Calculated properties

We ran r²SCAN+rVV10 on K3Cd2ZnSb3 (P-62m) and found that its enthalpy of formation is -0.5 eV/atom.

We ran PBEsol on BN: monolayer hexagonal BN with 2 C and 1 Si added, and 1 B and 1 N removed, structure 682ea1 and found that its net change in energy since the start is -0.94 eV.

When ThPb3 (Pm-3m) is calculated with r2SCAN, the enthalpy of formation is -0.3 eV/atom.

When GaMoO3 (R-3) is calculated with r²SCAN+U+rVV10, the largest atom-resolved magnetic moment is 1.68 μ_B and the magnetization is 0.00 T.

When BP (P-6m2) (-2% biaxial strain in the (0001) plane) is calculated with LDA (VWN), the m_e* is 0.29 mₑ. In experiments on unstrained BP (zincblende, F-43m), the electron mass is 0.67 m_e (300 K).

When γ-TiAl (P4/mmm) (at 4 GPa) is calculated with PBEsol, the theoretical E_g is 0.0 eV. When TiAl (phase not stated) at ambient pressure is measured, the band gap is 0 eV (metallic, no gap).

We ran PBE+D3(BJ) on a 2D sheet of BiSbSe2Te (R3m) (2 layers thick) and found that its energy of cleavage is 0.4 J m-2.

When TlPSe2S (P42/mnm) is calculated with r2SCAN, the optical dielectric constant is 7.31.